[MS0] Sn6Ge7Si3 in Pm, neutral Sn vacancy (site 2 of 6), 32-atom cell, from the pure elements (remark: doubtful: it includes the strain energy of another functional's geometry): E_f = 1.9 eV
[GAM] Ta4NbMo2C7 in Cm, neutral molybdenum-on-tantalum antisite (Mo(Ta)) (site 3 of 4), 42-atom cell, chemical potentials of the pure elements (remark: doubtful: it includes the strain energy of another functional's geometry): E_f = 1.2 eV
[HSE06 hybrid DFT] KAg3CdC6N6 in P312, neutral carbon vacancy (V(C)), 34-atom cell, chemical potentials of the pure elements: E_f = 3.4 eV
[MACE-MPA-0 (machine-learned potential)] HfPtAl in P-62c, neutral Pt vacancy (10-fold site), 36-atom cell, from the pure elements: E_f = 4.0 eV
[r2SCAN+rVV10] 3R-MoSeS in R3m, neutral Mo vacancy, Mo-rich: E_f = 6.6 eV
[DFT (PBEsol)] BaTiRhP2 in I-4m2, neutral Ti-on-Rh antisite, 25-atom cell, from the pure elements: E_f = 0.2 eV
[BEEF-vdW] Y6Si2SbTe3 in P-1, neutral silicon vacancy (V(Si)), 36-atom cell, chemical potentials of the pure elements (remark: doubtful: it includes the strain energy of another functional's geometry): E_f = 2.5 eV
[r2SCAN meta-GGA] Er5Rh2O12 in C2/m, neutral oxygen vacancy (V(O)), O-rich limit: E_f = 2.2 eV